Calculated properties

With PBEsol, we obtain for Ca2Pd2Ag intermetallic (Immm) a density of electronic states g(E) within roughly 0.2 eV on either side of the Fermi level of 0.329 states/eV per atom, a directionally averaged bare plasma frequency of 4.722 eV and a product of resistivity and electron mean free path, averaged over directions of 16.75 10⁻¹⁶ Ω m².
With PBEsol+SOC, we obtain for UPt2Sn intermetallic (P6_3/mmc) ((0001) plane strained biaxially by +1.6%) (remark: doubtful) a density of electronic states g(E) within roughly 0.2 eV on either side of the Fermi level of 1.756 states/eV per atom, a max. atomic spin moment ms of 0.363 Bohr magnetons and a largest magnitude of the atomic orbital moment μL of 0.291 Bohr magnetons.
Calculations on Hf6SnBi2 intermetallic (P-62m) with AM05 yield a density of electronic states g(E) within roughly 0.2 eV on either side of the Fermi level of 0.422 states/eV per atom.
With HSE06, we obtain for MgZr3Zn2NiAl2 (Amm2) a density of electronic states g(E) within roughly 0.2 eV on either side of the Fermi level of 0.274 states/eV per atom.
Calculations on Sn2TaS3Te3 (P3m1) with r2SCAN-L yield a density of electronic states g(E) within roughly 0.2 eV on either side of the Fermi level of 0.558 states/eV per atom.
Calculations on Mg3Ir2Cu intermetallic (Cmmm) with r2SCAN+rVV10 yield a density of electronic states g(E) within roughly 0.2 eV on either side of the Fermi level of 0.222 states/eV per atom.
With PBEsol, we obtain for a slab cut parallel to the (10-10) plane of Mo2Zn intermetallic (~12 Å thick ({211} of the parent cubic lattice), outermost Mo replaced by W) a density of electronic states g(E) within roughly 0.2 eV on either side of the Fermi level of 0.759 states/eV per atom.
Calculations on W2MoGa2 (P4/mbm) with mBEEF yield a density of electronic states g(E) within roughly 0.2 eV on either side of the Fermi level of 0.628 states/eV per atom.
Calculations on TaCoNiAl intermetallic (F-43m) with r2SCAN (remark: doubtful: a missing or small moment may come from starting with too little spin, or none) yield a density of electronic states g(E) within roughly 0.2 eV on either side of the Fermi level of 0.944 states/eV per atom and an average Fermi velocity of 2.292 10⁵ m/s.
Calculations on Mo2Ga2C (P63/mmc) (+0.8% uniaxial strain along [0001]) with r2SCAN yield a density of electronic states g(E) within roughly 0.2 eV on either side of the Fermi level of 0.385 states/eV per atom, an energy relative to the unstrained structure of 1.008 meV atom⁻¹ and a uniaxial stress (+ tensile, − compressive) of 2.312 GPa.
Calculations on cesium sodium zinc fluoride (Cs2NaZnF6) (Fm-3m) ((111) plane strained biaxially by -1%) with LDA (remark: doubtful: the average over energy may be far from the value at the Fermi level itself, and can even change the other way) yield a density of electronic states g(E) within roughly 0.2 eV on either side of the Fermi level of 1.078 states/eV per atom.
Calculations on PdO2F (C222_1) with r2SCAN yield a density of electronic states g(E) within roughly 0.2 eV on either side of the Fermi level of 0.460 states/eV per atom.
With LAK, we obtain for NbRu2Pt intermetallic (P4/mmm) a density of electronic states g(E) within roughly 0.2 eV on either side of the Fermi level of 0.694 states/eV per atom and an average Fermi velocity of 4.976 10⁵ m/s.
With r2SCAN, we obtain for the (11-20) surface of yttrium silver aluminum germanide (YAgAl4Ge2) (R-3m) (6.3-Å-thick slab) a density of electronic states g(E) within roughly 0.2 eV on either side of the Fermi level of 0.234 states/eV per atom.
Calculations on rock-salt gallium(II) telluride with PBEsol yield a density of electronic states g(E) within roughly 0.2 eV on either side of the Fermi level of 0.388 states/eV per atom and an average Fermi velocity of 11.72 10⁵ m/s.
With AM05, we obtain for Cu2CdGeSe2Te2 (Fmm2) a density of electronic states g(E) within roughly 0.2 eV on either side of the Fermi level of 0.069 states/eV per atom.
With r2SCAN+SOC, we obtain for lanthanum palladium zinc silicide (LaPdZnSi2) (I-4m2) (same cell size and shape as LaPdZnGe2) a density of electronic states g(E) within roughly 0.2 eV on either side of the Fermi level of 0.246 states/eV per atom.
With PBEsol, we obtain for the (11-20) surface of CoPt2Ni4 intermetallic (R3m) (3.9-Å-thick slab) a density of electronic states g(E) within roughly 0.2 eV on either side of the Fermi level of 1.638 states/eV per atom, a spin polarization near EF of -70.45 % and a max. atomic spin moment ms of 2.033 Bohr magnetons.
Calculations on Cr4RhPt intermetallic (F-43m) with TM yield a density of electronic states g(E) within roughly 0.2 eV on either side of the Fermi level of 0.946 states/eV per atom.
Calculations on zirconium tin nitride (Zr2SnN) (P6_3/mmc) with HSE12s yield a density of electronic states g(E) within roughly 0.2 eV on either side of the Fermi level of 0.356 states/eV per atom.
Calculations on V6C3O (R3) with r2SCAN yield a density of electronic states g(E) within roughly 0.2 eV on either side of the Fermi level of 0.488 states/eV per atom.
Calculations on MgAuAgIn intermetallic (F-43m) with SCAN yield a density of electronic states g(E) within roughly 0.2 eV on either side of the Fermi level of 0.214 states/eV per atom and an average Fermi velocity of 13.78 10⁵ m/s.
With mBEEF, we obtain for tantalum zirconium molybdenum phosphide (TaZrMo2P4) (Pmm2) a density of electronic states g(E) within roughly 0.2 eV on either side of the Fermi level of 0.339 states/eV per atom.
With r2SCAN, we obtain for Ti6PtAu intermetallic (Pm-3) (same cell size and shape as Ti6PtIn) a density of electronic states g(E) within roughly 0.2 eV on either side of the Fermi level of 1.107 states/eV per atom.